At the r2SCAN+rVV10 level, Cs2Ba3Cu2Sb2S10 (C2/m) shows a heat capacity Cv at 50 K of 194 J/(mol K), a heat capacity Cv at 100 K of 321 J/(mol K), a heat capacity Cv at 200 K of 416 J/(mol K), a heat capacity Cv at 298 K of 445 J/(mol K), a heat capacity Cv at 600 K of 466 J/(mol K) and a heat capacity Cv at 1000 K of 471 J/(mol K).